First-principles data

| compound | symmetry | functional | remark | result |
|---|---|---|---|---|
| Ag3Cu3Ga2 | Pmmm | LDA | - | cell volume V 111.0 Å³; number of atoms in the cell 8; volume per atom 13.88 Å³ |
| alpha-iron tetraphosphide | - | HSEsol | - | cell volume V (Z = 6) 417.9 Å³ |
| C6H10Cu2N20 | P21/c | r²SCAN+rVV10 | - | cell volume V (76 atoms) 782.8 Å³; volume per atom 10.30 Å³ |
| La2MnFeO6 | R-3 | r²SCAN+U | - | cell volume V (hexagonal axes) 358.2 Å³; number of formula units Z 3 |
| Li5Ni3N3 | P-62m | r2SCAN | - | cell volume V 125.0 Å³; number of formula units Z 1 |
| HP3-silicon disulfide | - | revPBE+D3(BJ) | doubtful: it relaxed to a cell whose proportions differ from the given one's by over 8% | cell volume V 239.2 Å³; number of atoms in the cell 12 |
| orthorhombic Cs₂Na₂Se₄Sn | Ibam, orthorhombic | PBE | - | cell volume V (Z = 4) 1327 Å³; volume per atom 36.85 Å³ |
| trigonal F₆Mn₂Na | P3̄1c, trigonal | PBE | - | cell volume V 229.0 Å³; number of formula units Z 2 |
| trigonal Mg₂S₃SeZn₂ | P3m1, trigonal | HSE06 | - | cell volume V 177.3 Å³; number of formula units Z 1 |
| HgBeZn2S2Se2 | P2 | MACE-MPA-0 (machine-learned potential) | - | cell volume V (8 atoms) 174.5 Å³ |
| HoNi2B | P6422 | r²SCAN+rVV10 | - | cell volume V 156.4 Å³; number of atoms in the cell 12; volume per atom 13.03 Å³ |
| Ta5TiC6 | Pmmm | PBE | - | cell volume V (12 atoms) 132.9 Å³ |